First-principles data

crystal	symmetry	method	result
Rb4LiYO4	#23	r²SCAN	volume 20.2 Å³/atom
K2ZnBi2	#72	r2SCAN+rVV10	density 4.53 g/cm³; energy above competing phases 192 meV/atom; cohesive energy 1.94 eV/atom
RuNiGe2	#123	PET-OMat-S (machine-learned potential)	volume 13.5 Å³/atom
MnOCl2	Immm	r2SCAN+rVV10	formation energy -1.34 eV/atom